{"compound": "Y3Mg3CuAuGa", "space_group": "P-6, #174", "method": "DFT (r2SCAN)", "plasma frequency ωp [eV]": 3.38, "√⟨v_F²⟩ [×10⁵ m/s]": 4.06, "product of resistivity and mean free path [×10⁻¹⁶ Ω m²]": 19.5, "ωp,min [eV]": 1.98, "largest intraband plasma frequency [eV]": 5.15, "ρ0λ along the best axis [×10⁻¹⁶ Ω m²]": 8.19}
{"compound": "Ca3Ag6Sn5", "space_group": "Immm, #71", "method": "DFT (r2SCAN)", "plasma frequency ωp [eV]": 4.18, "√⟨v_F²⟩ [×10⁵ m/s]": 6.29, "product of resistivity and mean free path [×10⁻¹⁶ Ω m²]": 19.5, "ωp,min [eV]": 3.33, "largest intraband plasma frequency [eV]": 5.02, "ρ0λ along the best axis [×10⁻¹⁶ Ω m²]": 15.7}
{"compound": "Cu2Cr3AsS8", "space_group": "R-3m, #166", "method": "DFT (r2SCAN)", "plasma frequency ωp [eV]": 1.81, "√⟨v_F²⟩ [×10⁵ m/s]": 2.32, "product of resistivity and mean free path [×10⁻¹⁶ Ω m²]": 38.9, "ωp,min [eV]": 1.57, "largest intraband plasma frequency [eV]": 2.22, "ρ0λ along the best axis [×10⁻¹⁶ Ω m²]": 28.3}
{"compound": "Mg2VIr3", "space_group": "Cmmm, #65", "method": "DFT (r2SCAN)", "plasma frequency ωp [eV]": 1.78, "√⟨v_F²⟩ [×10⁵ m/s]": 2.71, "product of resistivity and mean free path [×10⁻¹⁶ Ω m²]": 56.9, "ωp,min [eV]": 1.20, "largest intraband plasma frequency [eV]": 2.06, "ρ0λ along the best axis [×10⁻¹⁶ Ω m²]": 43.2}
{"compound": "Ba3Fe2ZrO9", "space_group": "P-3m1, #164", "method": "r²SCAN+U", "plasma frequency ωp [eV]": 1.37, "√⟨v_F²⟩ [×10⁵ m/s]": 3.35, "product of resistivity and mean free path [×10⁻¹⁶ Ω m²]": 96.8, "ωp,min [eV]": 1.30, "largest intraband plasma frequency [eV]": 1.41, "ρ0λ along the best axis [×10⁻¹⁶ Ω m²]": 92.2}
{"compound": "Zr3Ti4As4", "space_group": "Immm, #71", "method": "DFT (r2SCAN)", "plasma frequency ωp [eV]": 2.80, "√⟨v_F²⟩ [×10⁵ m/s]": 3.20, "product of resistivity and mean free path [×10⁻¹⁶ Ω m²]": 20.9, "ωp,min [eV]": 2.65, "largest intraband plasma frequency [eV]": 2.92, "ρ0λ along the best axis [×10⁻¹⁶ Ω m²]": 18.6}
{"compound": "YSc2Rh", "space_group": "Pnma, #62", "method": "DFT (r2SCAN)", "plasma frequency ωp [eV]": 1.84, "√⟨v_F²⟩ [×10⁵ m/s]": 1.80, "product of resistivity and mean free path [×10⁻¹⁶ Ω m²]": 28.4, "ωp,min [eV]": 1.75, "largest intraband plasma frequency [eV]": 1.89, "ρ0λ along the best axis [×10⁻¹⁶ Ω m²]": 26.2}
{"compound": "MoNi12Ga3", "space_group": "P4/mmm, #123", "method": "DFT (r2SCAN)", "plasma frequency ωp [eV]": 2.05, "√⟨v_F²⟩ [×10⁵ m/s]": 2.04, "product of resistivity and mean free path [×10⁻¹⁶ Ω m²]": 29.5, "ωp,min [eV]": 1.42, "largest intraband plasma frequency [eV]": 2.30, "ρ0λ along the best axis [×10⁻¹⁶ Ω m²]": 23.0}
{"compound": "FeCu4ZnAl2", "space_group": "P4/mmm, #123", "method": "DFT (r2SCAN)", "plasma frequency ωp [eV]": 6.51, "√⟨v_F²⟩ [×10⁵ m/s]": 9.57, "product of resistivity and mean free path [×10⁻¹⁶ Ω m²]": 12.1, "ωp,min [eV]": 5.91, "largest intraband plasma frequency [eV]": 6.80, "ρ0λ along the best axis [×10⁻¹⁶ Ω m²]": 10.9}
{"compound": "Sc3TaN4", "space_group": "Cmmm, #65", "method": "DFT (r2SCAN)", "plasma frequency ωp [eV]": 5.62, "√⟨v_F²⟩ [×10⁵ m/s]": 7.76, "product of resistivity and mean free path [×10⁻¹⁶ Ω m²]": 12.6, "ωp,min [eV]": 5.22, "largest intraband plasma frequency [eV]": 5.83, "ρ0λ along the best axis [×10⁻¹⁶ Ω m²]": 11.9}
{"compound": "MnPdTe2", "space_group": "R3m, #160", "method": "r²SCAN+rVV10", "plasma frequency ωp [eV]": 3.47, "√⟨v_F²⟩ [×10⁵ m/s]": 5.40, "product of resistivity and mean free path [×10⁻¹⁶ Ω m²]": 22.8, "ωp,min [eV]": 2.37, "largest intraband plasma frequency [eV]": 3.90, "ρ0λ along the best axis [×10⁻¹⁶ Ω m²]": 18.0}
{"compound": "Hf3CoAl3Ge2", "space_group": "P-62m, #189", "method": "DFT (r2SCAN)", "plasma frequency ωp [eV]": 3.13, "√⟨v_F²⟩ [×10⁵ m/s]": 4.08, "product of resistivity and mean free path [×10⁻¹⁶ Ω m²]": 21.9, "ωp,min [eV]": 2.86, "largest intraband plasma frequency [eV]": 3.25, "ρ0λ along the best axis [×10⁻¹⁶ Ω m²]": 20.9}
{"compound": "CrCoRu", "space_group": "P21/m", "method": "DFT (r2SCAN)", "plasma frequency ωp [eV]": 4.34, "√⟨v_F²⟩ [×10⁵ m/s]": 3.37, "product of resistivity and mean free path [×10⁻¹⁶ Ω m²]": 9.44, "ωp,min [eV]": 3.82, "largest intraband plasma frequency [eV]": 5.12, "ρ0λ along the best axis [×10⁻¹⁶ Ω m²]": 7.10}
{"compound": "CaPd4Ag2", "space_group": "I4/mmm, #139", "method": "DFT (r2SCAN)", "plasma frequency ωp [eV]": 4.15, "√⟨v_F²⟩ [×10⁵ m/s]": 6.29, "product of resistivity and mean free path [×10⁻¹⁶ Ω m²]": 18.7, "ωp,min [eV]": 3.87, "largest intraband plasma frequency [eV]": 4.67, "ρ0λ along the best axis [×10⁻¹⁶ Ω m²]": 14.6}
{"compound": "Cu2AgZn2", "space_group": "C2/m, #12", "method": "DFT (r2SCAN)", "plasma frequency ωp [eV]": 8.90, "√⟨v_F²⟩ [×10⁵ m/s]": 13.1, "product of resistivity and mean free path [×10⁻¹⁶ Ω m²]": 8.29, "ωp,min [eV]": 7.97, "largest intraband plasma frequency [eV]": 9.60, "ρ0λ along the best axis [×10⁻¹⁶ Ω m²]": 7.37}
{"compound": "YHf2ZrN4", "space_group": "Imma", "method": "DFT (r2SCAN)", "plasma frequency ωp [eV]": 6.15, "√⟨v_F²⟩ [×10⁵ m/s]": 8.30, "product of resistivity and mean free path [×10⁻¹⁶ Ω m²]": 11.4, "ωp,min [eV]": 5.80, "largest intraband plasma frequency [eV]": 6.64, "ρ0λ along the best axis [×10⁻¹⁶ Ω m²]": 10.1}
{"compound": "Mn4CoGaN2", "space_group": "P-6m2, #187", "method": "DFT (r2SCAN)", "plasma frequency ωp [eV]": 2.37, "√⟨v_F²⟩ [×10⁵ m/s]": 2.34, "product of resistivity and mean free path [×10⁻¹⁶ Ω m²]": 22.1, "ωp,min [eV]": 1.68, "largest intraband plasma frequency [eV]": 2.65, "ρ0λ along the best axis [×10⁻¹⁶ Ω m²]": 17.9}
{"compound": "Mg3PdZn", "space_group": "C2/m, #12", "method": "DFT (r2SCAN)", "plasma frequency ωp [eV]": 6.74, "√⟨v_F²⟩ [×10⁵ m/s]": 10.6, "product of resistivity and mean free path [×10⁻¹⁶ Ω m²]": 11.8, "ωp,min [eV]": 6.47, "largest intraband plasma frequency [eV]": 7.08, "ρ0λ along the best axis [×10⁻¹⁶ Ω m²]": 10.6}
{"compound": "SrY5", "space_group": "Amm2, #38", "method": "DFT (r2SCAN)", "plasma frequency ωp [eV]": 2.08, "√⟨v_F²⟩ [×10⁵ m/s]": 2.52, "product of resistivity and mean free path [×10⁻¹⁶ Ω m²]": 31.4, "ωp,min [eV]": 1.39, "largest intraband plasma frequency [eV]": 2.60, "ρ0λ along the best axis [×10⁻¹⁶ Ω m²]": 23.8}
{"compound": "YPt6Ga4", "space_group": "P-6m2", "method": "DFT (r2SCAN)", "plasma frequency ωp [eV]": 3.62, "√⟨v_F²⟩ [×10⁵ m/s]": 4.32, "product of resistivity and mean free path [×10⁻¹⁶ Ω m²]": 17.8, "ωp,min [eV]": 3.44, "largest intraband plasma frequency [eV]": 3.95, "ρ0λ along the best axis [×10⁻¹⁶ Ω m²]": 14.9}
{"compound": "V4MoIr5", "space_group": "P4/mmm, #123", "method": "DFT (r2SCAN)", "plasma frequency ωp [eV]": 6.01, "√⟨v_F²⟩ [×10⁵ m/s]": 5.09, "product of resistivity and mean free path [×10⁻¹⁶ Ω m²]": 7.67, "ωp,min [eV]": 4.98, "largest intraband plasma frequency [eV]": 6.47, "ρ0λ along the best axis [×10⁻¹⁶ Ω m²]": 6.42}
{"compound": "Nb6InSb", "space_group": "Pm-3, #200", "method": "DFT (r2SCAN)", "plasma frequency ωp [eV]": 3.36, "√⟨v_F²⟩ [×10⁵ m/s]": 2.54, "product of resistivity and mean free path [×10⁻¹⁶ Ω m²]": 12.6, "spin polarization of the current [%]": -3}
{"compound": "CaLa2Sb2", "space_group": "P4/mbm, #127", "method": "r²SCAN+rVV10", "plasma frequency ωp [eV]": 1.50, "√⟨v_F²⟩ [×10⁵ m/s]": 3.10, "product of resistivity and mean free path [×10⁻¹⁶ Ω m²]": 72.1, "ωp,min [eV]": 1.28, "largest intraband plasma frequency [eV]": 1.60, "ρ0λ along the best axis [×10⁻¹⁶ Ω m²]": 62.3}
{"compound": "Fe4Ni7Pd", "space_group": "P-1, #2", "method": "DFT (r2SCAN)", "plasma frequency ωp [eV]": 5.66, "√⟨v_F²⟩ [×10⁵ m/s]": 4.40, "product of resistivity and mean free path [×10⁻¹⁶ Ω m²]": 10.4, "ωp,min [eV]": 5.43, "largest intraband plasma frequency [eV]": 5.81, "ρ0λ along the best axis [×10⁻¹⁶ Ω m²]": 9.08}